Formula; Space group; Case; Method; Remark; Result
Y3ZnTe; C2/m; -; r2SCAN+rVV10; -; "field gradient Vzz (Zn) -3.60 ×10²¹ V/m²; field gradient's asymmetry (Zn) 0.62; quadrupole coupling size (Zn) 10.6 MHz; highest NQR line (Zn) 3.00 MHz; field gradient Vzz (Te) 6.78 ×10²¹ V/m²; field gradient's asymmetry (Te) 0.22"
La4MgFe; Immm; -; r²SCAN; -; "electrons per atom (filled shells, La 5d) 2.5; band centre from the Fermi level (filled shells, La 5d) -1.16 eV; electrons per atom (filled shells, La 4f) 0.1; band centre from the Fermi level (filled shells, La 4f) -0.89 eV; electrons per atom (filled shells, Fe 3d) 6.7; band centre from the Fermi level (filled shells, Fe 3d) -2.29 eV"
Rh4Cu2B3; Amm2; -; r²SCAN; -; resistivity times mean free path along worst axis 31.9 ×10⁻¹⁶ Ω m²
SnGe5N8; F-43m; -; GGA-PBEsol; -; calculated band gap 1.67 eV
MnIn2Se2S2; R3m; -; r2SCAN+rVV10; -; states at the Fermi level 0.033 per eV per atom
K3NbSe4; Pnma; barium-for-potassium substitution (Ba_K), Wyckoff position 8d at (0.06, 0.55, 0.29); r2SCAN+rVV10 with HSE06 band edges; further charges may be stable; "zero phonon line (hole capture at charge 0) 1.98 eV; relaxation energy (hole capture at charge 0) 0.40 eV; mean phonon energy (hole capture at charge 0) 23 meV; lower bound on the Huang Rhys factor (hole capture at charge 0) 17.4; classical barrier to nonradiative capture (hole capture at charge 0) 1.57 eV; emission peak if radiative (hole capture at charge 0) 1.58 eV"
Y3AuSe2; Immm; -; r2SCAN+rVV10; -; resistivity times mean free path along worst axis 27.9 ×10⁻¹⁶ Ω m²
P6_3/mmc V2AlC(0001) on P4/nmm NdOBr(001); -; -; r2SCAN+rVV10; this method failed a lab check: work of separation; work of separation 0.84 J/m²